Calculated properties

formula, space group, functional, cell volume [Å³], number of formula units Z, volume per atom [Å³]
Ti3HfGe2, #164, r²SCAN, 198.2, 2, 16.51